Ga2AlBP4 in Pm | DFT-PBE | cell volume V (Z = 1) 147.1 Å³
rock-salt SnTe in Fm-3m | MS2 | unit cell volume (8 atoms) 248.3 Å³ | volume per atom 31.04 Å³
Zr3Hg in Pm-3m | DFT (r2SCAN) | volume of the conventional unit cell (4 atoms) 86.92 Å³
MgO in F-43m | rigid-ion Morse (force field) | unit-cell volume (8 atoms) 97.00 Å³
ScPt2Al4 in P4/mmm | DFT-PBE | volume of the conventional unit cell 116.7 Å³ | number of formula units Z 1
Sc7Si3 in R-3 | DFT (r2SCAN) | volume of the unit cell (hexagonal axes) 2508 Å³ | number of formula units Z 12 | volume per atom 20.90 Å³
Ir2Pt in P-3m1 | PET-OMAD-S (machine-learned potential) | cell volume V 43.06 Å³ | number of formula units Z 1
In2Al4P3As3 in P3m1 | MACE-MPA-0 (machine-learned potential) | conventional cell volume 286.8 Å³ | number of formula units Z 1
lithium bismuthate (LiBiO3) in R-3 | DFT-PBE | unit cell volume (hexagonal axes) 391.4 Å³ | number of formula units Z 6
LiYTi2O6 in Pmc21 | DFT (r2SCAN) | unit cell volume (Z = 2) 216.4 Å³ | volume per atom 10.82 Å³
rock-salt barium telluride in Fm-3m | DFT (LDA) | cell volume V (Z = 4) 325.7 Å³
AlGa3O6 in Cm | DFT (LDA) | unit cell volume 201.3 Å³ | number of formula units Z 2
Cu2InSi in P21/m | MACE-MPA-0 (machine-learned potential) | volume of the conventional unit cell (8 atoms) 130.7 Å³
Cd7S4Se3 in R3m | DFT (r2SCAN) | conventional cell volume (hexagonal axes) 1129 Å³ | number of formula units Z 3
Hf7TiO16 in P-1 | DFT (r2SCAN) | cell volume V (48 atoms) 543.8 Å³
In2AlN2As in P3m1 | DFT-PBEsol | conventional cell volume 208.1 Å³ | number of formula units Z 2
Fe4Ni in C2/m | EAM (force field) | unit-cell volume (Z = 2) 113.5 Å³ | volume per atom 11.35 Å³
InGaSb2 in P3m1 | PET-MAD-S 1.6 (machine-learned potential) | cell volume V (4 atoms) 127.9 Å³
alpha-pearl ash | DFT (r2SCAN) | volume of the conventional unit cell 194.9 Å³ | number of atoms in the cell 12 | volume per atom 16.24 Å³
FrHgSb in P63/mmc | optB86b-vdW | unit cell volume 247.1 Å³ | number of formula units Z 2
NaZn2ScS4 in Pmn21 | DFT (r2SCAN) | volume of the conventional unit cell 364.6 Å³ | number of atoms in the cell 16
CsPuVI6 in P312 | r2SCAN+U | unit cell volume 453.5 Å³ | number of formula units Z 1
Ra4SiI4 in C2/m | r2SCAN+rVV10 | conventional cell volume 856.1 Å³ | number of formula units Z 2
KHoIn7 in P4/mmm | DFT (r2SCAN) | conventional cell volume (9 atoms) 251.3 Å³